First-principles data

[r²SCAN+rVV10] tetragonal Cs2ZrIBr5 (space group No. 107): mean Bader basin volume (Cs) = 38.1 Å³, mean Bader basin volume (Zr) = 12.8 Å³, mean Bader basin volume (I) = 45.7 Å³, mean Bader basin volume (Br) = 38.7 Å³
[DFT-r2SCAN] cubic CaSiO3 perovskite: mean Bader basin volume (Ca) = 10.3 Å³, mean Bader basin volume (Si) = 2.5 Å³, mean Bader basin volume (O) = 10.9 Å³
[r²SCAN+U] calcium ferrite-type NaTi2O4: mean Bader basin volume (Na) = 7.5 Å³, mean Bader basin volume (Ti) = 7.4 Å³, mean Bader basin volume (O) = 12.8 Å³
[DFT-r2SCAN] orthorhombic niobium cobalt boride NbCoB2 (space group No. 62): mean Bader basin volume (Nb) = 11.6 Å³, mean Bader basin volume (Co) = 10.2 Å³, mean Bader basin volume (B) = 8.3 Å³
[DFT-r2SCAN] orthorhombic yttrium rhodium selenide Y2RhSe (space group No. 63): mean Bader basin volume (Y) = 15.8 Å³, mean Bader basin volume (Rh) = 28.9 Å³, mean Bader basin volume (Se) = 31.3 Å³
[DFT-r2SCAN] tetragonal intermetallic Zr4ZnGa (space group No. 97): mean Bader basin volume (Zr) = 19.6 Å³, mean Bader basin volume (Zn) = 19.9 Å³, mean Bader basin volume (Ga) = 21.8 Å³
[r²SCAN+rVV10] trigonal rubidium strontium scandium chloride RbSrScCl6 (space group No. 163): mean Bader basin volume (Rb) = 28.9 Å³, mean Bader basin volume (Sr) = 19.1 Å³, mean Bader basin volume (Sc) = 9.6 Å³, mean Bader basin volume (Cl) = 36.4 Å³
[DFT-r2SCAN] orthorhombic lithium thallium rhodium fluoride LiTlRhF6 (space group No. 35): mean Bader basin volume (Li) = 3.5 Å³, mean Bader basin volume (Tl) = 21.7 Å³, mean Bader basin volume (Rh) = 12.1 Å³, mean Bader basin volume (F) = 15.0 Å³
[r²SCAN+rVV10] La4N2Te3 (space group C2/m): mean Bader basin volume (La) = 22.8 Å³, mean Bader basin volume (N) = 16.9 Å³, mean Bader basin volume (Te) = 44.4 Å³
[DFT-r2SCAN] tetragonal intermetallic NbNiIrAl (space group No. 119): mean Bader basin volume (Nb) = 12.7 Å³, mean Bader basin volume (Ni) = 13.4 Å³, mean Bader basin volume (Ir) = 24.6 Å³, mean Bader basin volume (Al) = 6.5 Å³
[DFT-r2SCAN] tetragonal intermetallic Y2NbRh5Ga2 (space group No. 127): mean Bader basin volume (Y) = 14.2 Å³, mean Bader basin volume (Nb) = 14.2 Å³, mean Bader basin volume (Rh) = 20.3 Å³, mean Bader basin volume (Ga) = 12.5 Å³
[r²SCAN+rVV10] AgSbO(SeO3)2 (space group Cmcm): mean Bader basin volume (Ag) = 19.6 Å³, mean Bader basin volume (Sb) = 8.8 Å³, mean Bader basin volume (Se) = 12.9 Å³, mean Bader basin volume (O) = 13.6 Å³
[r²SCAN+rVV10] monoclinic Cs2GeTe3 (space group No. 12): mean Bader basin volume (Cs) = 41.5 Å³, mean Bader basin volume (Ge) = 20.6 Å³, mean Bader basin volume (Te) = 53.4 Å³
[DFT-r2SCAN] cubic copper vanadium oxide CuVO3 (space group No. 204): mean Bader basin volume (Cu) = 9.5 Å³, mean Bader basin volume (V) = 6.5 Å³, mean Bader basin volume (O) = 10.3 Å³
[DFT-r2SCAN] orthorhombic copper chromium sulfide CuCr2S4 (space group No. 62): mean Bader basin volume (Cu) = 12.3 Å³, mean Bader basin volume (Cr) = 9.7 Å³, mean Bader basin volume (S) = 21.7 Å³
[DFT-r2SCAN] rhombohedral intermetallic Hf2V3Ru (space group No. 166): mean Bader basin volume (Hf) = 15.3 Å³, mean Bader basin volume (V) = 14.2 Å³, mean Bader basin volume (Ru) = 23.2 Å³
[r²SCAN+rVV10] K12PaO7 (space group R-3): mean Bader basin volume (K) = 35.5 Å³, mean Bader basin volume (Pa) = 16.2 Å³, mean Bader basin volume (O) = 21.0 Å³
[DFT-r2SCAN] tetragonal Y5GeSe4 (space group No. 87): mean Bader basin volume (Y) = 16.1 Å³, mean Bader basin volume (Ge) = 34.5 Å³, mean Bader basin volume (Se) = 32.0 Å³
[DFT-r2SCAN] orthorhombic intermetallic Sc6Ru5Ga (space group No. 71): mean Bader basin volume (Sc) = 10.2 Å³, mean Bader basin volume (Ru) = 23.3 Å³, mean Bader basin volume (Ga) = 21.4 Å³
[DFT-r2SCAN] Ti2MoSi6 (space group C222): mean Bader basin volume (Ti) = 9.5 Å³, mean Bader basin volume (Mo) = 14.9 Å³, mean Bader basin volume (Si) = 14.9 Å³
[DFT-r2SCAN] orthorhombic V12Ge3P (space group No. 47): mean Bader basin volume (V) = 11.4 Å³, mean Bader basin volume (Ge) = 18.0 Å³, mean Bader basin volume (P) = 17.5 Å³
[DFT-r2SCAN] tetragonal intermetallic Ti2VGa (space group No. 131): mean Bader basin volume (Ti) = 12.9 Å³, mean Bader basin volume (V) = 14.9 Å³, mean Bader basin volume (Ga) = 21.5 Å³
[r²SCAN+rVV10] monoclinic Rb6Au2H3Br (space group No. 12): mean Bader basin volume (Rb) = 30.4 Å³, mean Bader basin volume (Au) = 40.7 Å³, mean Bader basin volume (H) = 22.3 Å³, mean Bader basin volume (Br) = 46.8 Å³
[DFT-r2SCAN] tetragonal yttrium rhodium platinum silicide Y2RhPt3Si4 (space group No. 115): mean Bader basin volume (Y) = 14.6 Å³, mean Bader basin volume (Rh) = 18.9 Å³, mean Bader basin volume (Pt) = 24.5 Å³, mean Bader basin volume (Si) = 11.8 Å³